Q: What does HSE06 with spin-orbit coupling where it matters, at 300 K give for CuAu-type InGaAs₂?
A: The density-of-states mass of the holes in HSE06 is 0.27 mₑ.

Task: estimate the HSE06 with spin-orbit coupling where it matters, at 300 K result for tetragonal SrCdAsF in P4/nmm, No. 129.
Answer: density-of-states mass of the holes in HSE06 1.18 mₑ